First-principles data

BaGeO3 in P212121 was studied in r²SCAN, where its elastic constant C44 equals 17.9 GPa, its elastic constant C55 equals 23.7 GPa and its elastic constant C66 equals 41.8 GPa.
SiO2 in I-42d was studied in r²SCAN, where its rms thermal displacement of Si atoms parallel to c at 298 K equals 0.080 Å, its rms displacement of Si perpendicular to c at 298 K equals 0.083 Å, its rms thermal displacement of O atoms parallel to c at 298 K equals 0.119 Å and its rms displacement of O perpendicular to c at 298 K equals 0.110 Å.